Calculated properties

crystal; symmetry; method; result
ZrNb3C4; Cmmm; HSE06 hybrid DFT; "cell volume V 183.0 Å³; number of atoms in the cell 16; volume per atom 11.44 Å³"
PbCd2HgSe4; Aem2; r2SCAN meta-GGA; "volume of the conventional unit cell 1012 Å³; number of formula units Z 4; volume per atom 31.63 Å³"